crystal	symmetry	case	theory	remark	result
C10H9ClO3	No. 2	-	r2SCAN+rVV10	-	energy above the convex hull 209 meV/atom; cohesive energy 5.01 eV/atom; density 1.60 g/cm³
Ni2PtMnN	No. 123	120° spiral spin structure	PBEsol	-	DOS near EF (about ±0.4 eV) 0.946 states/eV per atom; highest spin magnetic moment among all atomic sites 3.024 Bohr magnetons; energy relative to the ferromagnetically initialized state -52.78 meV per Mn atom
Ba2BO3I	No. 164	-	r2SCAN	-	mean atoms-in-molecules (AIM) basin volume for Ba 25.2 Å³; mean atoms-in-molecules (AIM) basin volume for B 1.7 Å³; mean atoms-in-molecules (AIM) basin volume for O 15.9 Å³; mean atoms-in-molecules (AIM) basin volume for I 53.7 Å³
Ga2Hf2La	No. 139	-	PET-OMat-S (machine-learned potential)	-	elastic constant C44 44.44 GPa; Poisson's ratio νH in the Hill approximation 0.339; polycrystalline longitudinal sound velocity 3.522 km/s; transverse acoustic velocity vT in polycrystalline form 1.739 km/s; Debye temperature from elastic constants 203.1 K
SiSbTe3	No. 8	-	OFR2	doubtful: it includes the strain energy of another functional's geometry	total energy with respect to the Cm configuration with 33% unlike-atom pairs -0.013 meV/atom
Y2RhSe	R-3m	-	r2SCAN	-	density 6.27 g/cm³; energy relative to competing phases 85 meV/atom; cohesive energy 5.43 eV/atom; density of states at the Fermi energy 0.58 per eV per atom
Ga2AuAgTe4	No. 1	-	PBEsol	-	atomic volume 27.8 A^3/atom
MgTi	No. 129	-	rMS-RPBEl	-	atomic volume 20.0 A^3/atom
MnCa4F10	No. 166	-	r2SCAN+U	-	mean atoms-in-molecules (AIM) basin volume for Ca 11.2 Å³; mean atoms-in-molecules (AIM) basin volume for Mn 10.2 Å³; mean atoms-in-molecules (AIM) basin volume for F 14.0 Å³
BaAl2O4	P6322	holes	HSE06 + spin-orbit coupling	-	maximum PF/τ at 300 K 25 ×10¹⁰ W/(m K² s); maximum PF/τ at 600 K 29 ×10¹⁰ W/(m K² s)
Fe4Mn8Y	No. 8	-	r2SCAN	-	mean atoms-in-molecules (AIM) basin volume for Y 14.9 Å³; mean atoms-in-molecules (AIM) basin volume for Mn 14.1 Å³; mean atoms-in-molecules (AIM) basin volume for Fe 14.5 Å³
Pr(HPO3)(H2PO2)·2H2O	P212121	-	r2SCAN+rVV10	-	C44 7.8 GPa; C55 5.8 GPa; C66 14.8 GPa
InBiGeO5	No. 15	-	r2SCAN shifted to the HSE06 gap + spin-orbit coupling	-	energy at which direct absorption first reaches 1 per micrometre 3.75 eV; calculated absorption onset energy minus bandgap 0.14 eV; energy at which direct absorption first reaches 10 per micrometre 4.01 eV; α_dir(589 nm) 0.00 per μm; ideal PCE at 0.5 μm absorber thickness (direct transitions only) 0.5 %
beta-strontium hafnium sulfide	-	substitutional chlorine on the sulfur site, 4c site (0.48, 0.25, 0.59), most favorable growth conditions for this defect	r2SCAN with HSE06 band edges	-	midgap formation energy -0.38 eV
Pu2NpBa3O9	No. 164	-	r2SCAN+U	-	atomic volume 17.3 A^3/atom
antimony trifluoride	No. 40	under 1 GPa	HSE06+D3	-	frequency of the lowest Γ-point optical mode (negative values denote imaginary frequencies) 74.05 cm⁻¹
TlZnTa4C2	No. 187	-	PET-OMAD-S (machine-learned potential)	-	E_f -0.38 eV/atom
MgBiLiO4	No. 74	-	r2SCAN	-	magnitude of CQ(Bi) 428 MHz; highest nuclear quadrupole resonance frequency of bismuth 69.7 MHz; Mg-site Vzz 0.85 ×10²¹ V/m²; EFG asymmetry parameter η at the Mg site 0.55; magnitude of CQ(Mg) 4.08 MHz; highest nuclear quadrupole resonance frequency of magnesium 1.16 MHz
Ge2ON2	No. 36	free holes	r2SCAN + spin-orbit coupling	-	thermoelectric power at 600 K and a carrier density of 1e+18 cm⁻³ 774 μV/K; thermoelectric power at 600 K and a carrier density of 1e+19 cm⁻³ 576 μV/K; thermoelectric power at 600 K and a carrier density of 1e+20 cm⁻³ 380 μV/K; thermoelectric power at 600 K and a carrier density of 1e+21 cm⁻³ 199 μV/K
GaInAl2PSb3	No. 38	-	LDA	-	atomic volume 27.3 A^3/atom
HfNb on amorphous Al2O3	-	-	r2SCAN	a learned potential made the glass; this method failed a lab check: effective work function on HfO₂	EWF 3.83 eV
AuAgTeS3	No. 11	-	r2SCAN	-	mean Bader charge on silver atoms 0.36 e; mean Bader charge on gold atoms 0.42 e; mean Bader charge on tellurium atoms 0.69 e; mean Bader charge on sulfur atoms -0.49 e
Al0.1875Ga0.8125N/Al0.4375Ga0.5625N on Al0.1875Ga0.8125N(0001)	-	-	HSE06 + spin-orbit coupling	-	conduction band offset (second layer relative to the first layer) 0.294 eV; calculated energy gap of the first layer 3.60 eV; calculated energy gap of the second layer 4.08 eV
melt-quenched amorphous Se0.54Sb0.27S0.1In0.09	-	-	r2SCAN+rVV10	-	density 5.048 g/cm³; mean bond length ⟨d⟩ 2.630 Å; formation energy -0.252 eV/atom